DFT results

Compound; Symmetry; Functional; Result
GdTi2O5; Pbam; hybrid DFT (HSE06); "clamped-ion dielectric permittivity ε(∞) 4.95; optical refractive index 2.23; double refraction 0.056; sub-gap reflectivity R 0.144; electronic dipole polarizability 13.0 Å³ per formula unit"
Cs2MnTe2; Ibam; hybrid DFT (HSE06); "clamped-ion dielectric permittivity ε(∞) 4.20; optical refractive index 2.05; double refraction 0.185; sub-gap reflectivity R 0.118; electronic dipole polarizability 26.3 Å³ per formula unit"
BaRu2O8; C2/m; hybrid DFT (HSE06); "clamped-ion dielectric permittivity ε(∞) 3.28; optical refractive index 1.81; double refraction 0.080; sub-gap reflectivity R 0.083; electronic dipole polarizability 18.6 Å³ per formula unit"
LiGdCl4; I41/a; hybrid DFT (HSE06); "clamped-ion dielectric permittivity ε(∞) 3.18; optical refractive index 1.78; double refraction 0.040; sub-gap reflectivity R 0.079; electronic dipole polarizability 13.9 Å³ per formula unit"
SrInMoF6; P-31c; hybrid DFT (HSE06); "clamped-ion dielectric permittivity ε(∞) 2.55; optical refractive index 1.60; double refraction 0.026; sub-gap reflectivity R 0.053; electronic dipole polarizability 13.6 Å³ per formula unit"
Ho3PON4; I4/mcm; hybrid DFT (HSE06); "clamped-ion dielectric permittivity ε(∞) 5.90; optical refractive index 2.43; double refraction 0.020; sub-gap reflectivity R 0.174; electronic dipole polarizability 15.5 Å³ per formula unit"
Mg3Sn(CO3)4; R32; hybrid DFT (HSE06); "clamped-ion dielectric permittivity ε(∞) 3.00; optical refractive index 1.73; double refraction 0.197; sub-gap reflectivity R 0.072; electronic dipole polarizability 20.0 Å³ per formula unit"
CaCrF5; C2/c; r2SCAN+U and HSE06; "clamped-ion dielectric permittivity ε(∞) 2.15; ionic dielectric constant 3.38; optical refractive index 1.47; double refraction 0.029; sub-gap reflectivity R 0.036; electronic dipole polarizability 6.55 Å³ per formula unit"
Ca2InGaS5; Cmc21; DFT (r2SCAN); "clamped-ion dielectric permittivity ε(∞) 5.78; ionic dielectric constant 11.0; optical refractive index 2.40; double refraction 0.076; sub-gap reflectivity R 0.170; electronic dipole polarizability 28.6 Å³ per formula unit"
BaZrF6; P21/c; DFT (r2SCAN); "clamped-ion dielectric permittivity ε(∞) 2.49; ionic dielectric constant 8.65; optical refractive index 1.58; double refraction 0.026; sub-gap reflectivity R 0.050; electronic dipole polarizability 8.99 Å³ per formula unit"
GdSI; Pmmn; hybrid DFT (HSE06); "clamped-ion dielectric permittivity ε(∞) 4.42; optical refractive index 2.10; double refraction 0.203; sub-gap reflectivity R 0.126; electronic dipole polarizability 13.3 Å³ per formula unit"
Bi2GeO5; Cm; hybrid DFT (HSE06); "clamped-ion dielectric permittivity ε(∞) 4.27; optical refractive index 2.07; double refraction 0.274; sub-gap reflectivity R 0.121; electronic dipole polarizability 16.2 Å³ per formula unit"
LaV3O9; P21/m; hybrid DFT (HSE06); "clamped-ion dielectric permittivity ε(∞) 3.99; optical refractive index 2.00; double refraction 0.123; sub-gap reflectivity R 0.111; electronic dipole polarizability 20.6 Å³ per formula unit"
Ba3Er4O9; R32; hybrid DFT (HSE06); "clamped-ion dielectric permittivity ε(∞) 3.70; optical refractive index 1.92; double refraction 0.026; sub-gap reflectivity R 0.100; electronic dipole polarizability 29.9 Å³ per formula unit"
Ni7(TeO3)6Cl2; R-3; hybrid DFT (HSE06); "clamped-ion dielectric permittivity ε(∞) 3.85; optical refractive index 1.96; double refraction 0.052; sub-gap reflectivity R 0.106; electronic dipole polarizability 56.8 Å³ per formula unit"
Ba4Nb2O9; P-3m1; hybrid DFT (HSE06); "clamped-ion dielectric permittivity ε(∞) 3.84; optical refractive index 1.96; double refraction 0.112; sub-gap reflectivity R 0.105; electronic dipole polarizability 29.5 Å³ per formula unit"